Computed values

DFT (r2SCAN) run on Fe4 Mn1 Zn1 (P-3m1) finished: bulk modulus B_0 = 130 GPa
r2SCAN+rVV10 run on Bi2 Ca4 O1 (I4/mmm) finished: bulk modulus B_0 = 51 GPa
r2SCAN+rVV10 run on NiAs-type MgTe (P63/mmc) finished: bulk modulus B_0 = 52 GPa
DFT (r2SCAN) run on BaAgIn3 (Cmcm) finished: bulk modulus B_0 = 46 GPa